Calculated properties

YTe₂Se in No. 63
functional: r2SCAN+rVV10
width of hyperbolic range: 2.06 eV
mean interband ε2 from 800 to 2500 nm: 10

Ti8C5 in R-3m
functional: r2SCAN
plasma energy: 1.9 eV
root mean square Fermi speed: 0.24 ×10⁶ m/s
states of both spins at Fermi level: 0.30 per eV per atom
electron phonon coupling lambda: 0.18
transport electron phonon coupling: 0.18
phonon energy below which half of the transport coupling lies: 36 meV

CuAl2-type iron distannide
functional: r2SCAN+DMFT at 600 K with a fixed double counting, paramagnetic
paramagnet's gap by DMFT: 0.0 eV
largest instantaneous local moment along one axis by DMFT: 2.16 μB
lasting local moment by DMFT: 1.46 μB

NpSi2 in C2/c, +4.5% biaxial strain in the (001) plane
functional: PBEsol
density of states within about 0.4 eV of the Fermi level: 1.976 states/eV per atom
mean in-plane stress, positive in tension: 7.155 GPa

Sr₂Fe(BO₃)₂ in No. 12
functional: r2SCAN+U shifted to the HSE06 gap
refractive index at 589 nm (at 13° from c): 1.76
refractive index at 589 nm (at 17° from a): 1.83
refractive index at 589 nm (at 6° from b): 1.83

VPt₅Ge in No. 123
functional: r2SCAN
site moments (V): 1.48 μB

NaScSSe in No. 156
functional: HSE06
remark: doubtful
hole mass (harmonic mean over directions): 0.460 m_e

C₁₆H₁₄O₂ in No. 4
functional: r2SCAN+rVV10
bulk modulus: 12 GPa

Zr2Ni2InBi in I-42d
functional: r2SCAN with spin–orbit coupling
remark: The undoped crystal's own electrons and holes change the coefficient by 10 μV/K or more up to 10¹⁹ per cm³ at 600 K and up to 10²⁰ at 900 K, and the second set's often at heavier doping and lower temperature too. Those values, of which some even have their sign reversed, hang on the gap, and on giving electrons and holes the same relaxation time. HSE06 gives these bands a gap of 0.50 eV
undoped carriers of each sign (300 K): 2.9e+15 per cm³
undoped carriers of each sign (600 K): 1.6e+18 per cm³
undoped carriers of each sign (900 K): 1.7e+19 per cm³

Sr₅N₂Se₂ in No. 12, 300 K
functional: r2SCAN+rVV10
cubic forces at classical thermal displacements percent of harmonic: 18
four phonon percent of heat carrying phonons scattering: 13
tunnelling percent of conductivity: 13

Cd₄ZnS₅ in No. 160
functional: r2SCAN
shear modulus: 19 GPa
Young's modulus: 51 GPa

Ga₃AlN₂P₂ in No. 8, +1.5% strain applied along the [010] axis
functional: r2SCAN
lowest optical phonon at the zone centre (negative if imaginary): 89.05 cm⁻¹

Y₂CuAgC in No. 123
functional: HSE06
lowest optical phonon at the zone centre (negative if imaginary): 65.92 cm⁻¹

TiMn₂Co₅ in No. 139
functional: r2SCAN
plasma frequency: 3.22 eV
rms Fermi velocity: 2.66 ×10⁵ m/s
resistivity times mean free path: 15.3 ×10⁻¹⁶ Ω m²
lowest plasma frequency: 2.07 eV
highest plasma frequency: 3.66 eV
resistivity times mean free path along best axis: 11.8 ×10⁻¹⁶ Ω m²

a-In–Sn–O (32.6 at.% In, 6.2 at.% Sn and 61.2 at.% O)
functional: r2SCAN+rVV10
remark: a learned potential made the glass
harmonic heat capacity (500 K): 0.416 J/(g K)
harmonic heat capacity (600 K): 0.428 J/(g K)

magnesium germanium nitride in No. 8
functional: r2SCAN shifted to the HSE06 gap
onset of direct absorption at 1 per μm: 3.40 eV
calculated onset above band gap: 0.64 eV
onset of direct absorption at 10 per μm: 4.42 eV
direct absorption at 589 nm: 0.00 per μm
efficiency of an ideal solar cell 0.5 μm thick by direct absorption: 3.7 %

CaNiPN in P4/nmm, (100) surface, 7.2 Å film
functional: PBEsol
calculated band gap: 0.00 eV

CaMn(SO₄)₂ in No. 12
functional: r2SCAN+U
elastic constant (C46): -3.0 GPa

Ta₃W₂Mo₃ in No. 71
functional: r2SCAN
states at Fermi level with spin-orbit coupling: 0.46 per eV per atom

V11Mo in Immm, neutral V vacancy (site 4 of 5), 24-atom cell, Mo-rich
functional: LDA
remark: doubtful: it includes the strain energy of another functional's geometry
defect formation energy: 3.46 eV

Ca₂Pd₄Sb₃As in No. 115
functional: HSE06
calculated band gap: 0.00 eV

Nb₄Mo₃Re in No. 47
functional: r2SCAN
states at the Fermi level per eV per atom of its element (Nb 4d): 0.33
states at the Fermi level per eV per atom of its element (Mo 4d): 0.57
states at the Fermi level per eV per atom of its element (Re 5d): 0.41

Cs₄SSe in No. 166
functional: PBEsol
remark: without LO-TO splitting
top optical phonon: 151 cm⁻¹

Cs3VO3Se in P21/m
functional: r2SCAN+rVV10
calculated band gap: 3.14 eV